Computed values

Within r2SCAN, V5Ru2Pt3 in Cmmm is found to have a unit-cell volume of 559.2 Å³ and a number of atoms in the cell of 40.
Cd3W2N6 in I4/mmm was studied in PBEsol, where its volume of the unit cell equals 287.9 Å³ and its number of atoms in the cell equals 22.
Ru2Pt in R32 was studied in rMS-RPBEl, where its unit cell volume (hexagonal axes, 18 atoms) equals 251.0 Å³.
magnesium thiochromite in C2/m was studied in r2SCAN, where its unit cell volume (Z = 2) equals 248.9 Å³.
Within r2SCAN, ZrW4Mo5 in P4/mmm is found to have a volume of the unit cell (Z = 1) of 162.8 Å³.
Pd2Ni2GeSi in P4mm was studied in PBEsol, where its conventional cell volume equals 77.14 Å³ and its number of formula units Z equals 1.
Within r2SCAN+rVV10, CaPbTe2 in R-3m is found to have a unit cell volume (hexagonal axes, 12 atoms) of 400.2 Å³ and a volume per atom of 33.35 Å³.
Tl2PuSbSe4 in P2/m was studied in r2SCAN+rVV10, where its volume of the unit cell (8 atoms) equals 233.0 Å³.
La2Y2In2O in I4/mmm was studied in PBEsol, where its unit cell volume (Z = 2) equals 369.0 Å³ and its volume per atom equals 26.36 Å³.
SnGe4SiN8 in Pm was studied in PBEsol, where its volume of the conventional unit cell equals 178.0 Å³ and its number of formula units Z equals 1.
RbVF3 in P63/mmc was studied in HSE06, where its volume of the unit cell (Z = 2) equals 172.5 Å³.
Within r2SCAN, Pb3Os2O8 in P2 is found to have a conventional cell volume of 577.6 Å³ and a number of atoms in the cell of 39.